Simulation summary

Formula	Symmetry	Method	Permittivity at 633 nm (ε1)	Permittivity at 633 nm (ε2)
ZrRhPt	P63/mmc, #194	r2SCAN	13	30
Li2Ba3TaO6	P-3m1	r2SCAN	3.4	0.44
Pt4CuZn	P4/mmm, #123	r2SCAN	-13	20
La4HfN5	I4, #79	r2SCAN	6.3	2.4
La3ScIr8	R3m	r2SCAN	-14	34
CaY2Pt3	P4/mmm, #123	r2SCAN	-8.6	13
Y2NiAl6Si4	R-3m, #166	r2SCAN	5.4	24
RhNb3S6	P6322, #182	r2SCAN	6.9	9.8
AcCu2GeSi	I4mm, #107	r2SCAN	3.6	15
CsCl-type ScAu	-	r2SCAN	-3.0	5.6
LuSc2Pd4Si4	Immm, #71	r2SCAN	5.6	20
Ti3PdO	Pm-3m	r2SCAN	0.54	19
PdPt2Bi4	C2/m	r2SCAN+rVV10	-13	20
Ti2Ta4W	P-1, #2	r2SCAN	-3.8	15
Ca2HfPt7As3	I-4m2	r2SCAN	2.0	20
Ni2TiIn	Fm-3m	r2SCAN	5.8	22
HfNiPtAl	F-43m, #216	r2SCAN	5.2	8.4
Zr2MnFe	P4/mmm, #123	r2SCAN	0.77	13
Cu2ZrTeSeS	C2/m, #12	r2SCAN	12	13
Y2Zn5Ge	Cmcm, #63	r2SCAN	-1.2	22
LaPd5Sn	P4/mmm	r2SCAN	3.0	23
VMo7	R-3m, #166	r2SCAN	-1.6	29
YMg2Ag2	P-3m1, #164	r2SCAN	-4.9	15
Hf3Pd	P4/mmm	r2SCAN	-8.9	28
CaAu2Ga	Pnma, #62	r2SCAN	-2.6	19
YIr4Zn8	I4/mmm, #139	r2SCAN	-4.5	7.8
Ti2Co3	I4/mmm, #139	r2SCAN	13	21
Y3Cu4Ge4	Immm, #71	r2SCAN	0.18	12
YZnTe2	Amm2, #38	r2SCAN+rVV10	11	6.7
Y2ON	C2/c	r2SCAN	-5.1	0.87
Ni3CuSi6	R-3m, #166	r2SCAN	3.1	19
Nb15Mo	Cmmm, #65	r2SCAN	-2.6	21